Fr2LiNbS4 [P-1, #2] by r²SCAN+rVV10 => volume of the conventional unit cell 504.0 Å³, number of atoms in the cell 16
Sc4RhPt2Zn [R-3m] by PET-MAD-S 1.6 (machine-learned potential) => volume of the conventional unit cell (hexagonal axes) 417.9 Å³, number of formula units Z 3